Simulation summary

Q: What does DFT-r2SCAN give for HgZn(SeCN)4 (space group I-4)?
A: The EFG tensor eigenvalue Vzz for Zn is 0.123 ×10²¹ V/m², the EFG asymmetry parameter η at the Zn site is 0.00, the absolute value of eQV_zz/h at the zinc nucleus is 0.363 MHz, the Zn NQR frequency ν_NQR (highest line) is 0.109 MHz and the EFG asymmetry parameter η at the C site is 0.01.

Q: What does r2SCAN+rVV10 give for ordered BiSb0.5As1.5 (space group Pmmn)?
A: The ε2^inter(0.5 eV) is 335, the ε2^inter(0.75 eV) is 317, the ε2^inter(1 eV) is 136, the ε2^inter(1.25 eV) is 77, the ε2^inter(1.5 eV) is 51 and the ε2^inter(2 eV) is 20.

Task: estimate the DFT-PBEsol result for frankdicksonite (barium difluoride) ((001) in-plane biaxial strain of -1%).
Answer: lowest optical-branch frequency at the BZ center (negative for an imaginary mode) 186.9 cm^-1, mean κ_lat (T = 300 K) 7.733 W/m-K, phonon thermal conductivity κph in the plane normal to c at room temperature 7.673 W/m-K, κL along the c axis at room temperature 7.853 W/m-K and average lattice thermal conductivity of the isotopically pure crystal at room temperature 7.754 W/m-K
In experiments on unstrained BaF2 (Fm-3m), the thermal conductivity is 10.9 W/(m K) (single crystal, 305 K). In experiments on unstrained BaF2 (fluorite, Fm-3m), the thermal conductivity is 0.12 W/(cm K) (single crystal, 273 K) and the thermal conductivity is 12 W/(m K) (300 K).

Task: estimate the DFT-r2SCAN result for V2MoRh (space group Cmcm).
Answer: B0 228 GPa

Task: estimate the r2SCAN+rVV10 result for K2PtBr4 (potassium tetrabromoplatinate) (space group P4/mmm).
Answer: rigidity modulus 8.7 GPa, Young's modulus of elasticity 22.0 GPa, negative ratio of transverse to axial strain 0.26, D_calc 4.33 g/cm3, incompressibility K 15.1 GPa and universal anisotropy 0.48

Q: What does DFT-r2SCAN give for Pa2NHTe2 (space group Ibam)?
A: The spontaneous magnetization is 0.19 T and the spin polarisation at the Fermi level is 99 %.

Task: estimate the PBEsol, with the gap widened to HSE06's result for Li2MgO2 (space group P-3m1).
Answer: electronic dielectric constant with a scissor shift to the HSE06 band gap 2.8 and static dielectric constant ε0 with a scissor correction to the HSE06 gap 8.8

Q: What does r2SCAN with HSE06 band edges give for In on the Bi site (In_Bi) in BiInO3 (bismuth indate) (space group Pna2_1) (remark: further charges may be stable)?
A: The zero-phonon line for hole capture in charge state -2 is 2.98 eV, the lattice relaxation energy for hole capture by the -2 charge state is 1.02 eV, the average phonon energy for hole capture in charge state -2 is 42 meV, the lower bound on the HR factor for hole capture at charge -2 is 24.5, the classical nonradiative hole-trapping barrier (defect charge -2 before capture) is 0.94 eV and the emission peak energy for radiative hole capture in charge state -2 is 1.96 eV.